- GaNaGeO4 in I-4: r²SCAN self-trapping energy of the hole polaron 1.03 eV, hole polaron level above the VBM 2.35 eV
- Cs12(HF)(SH)6(SeH)4Te in Pm: r²SCAN+rVV10 self-trapping energy of the hole polaron 0.37 eV, hole polaron level above the VBM 0.93 eV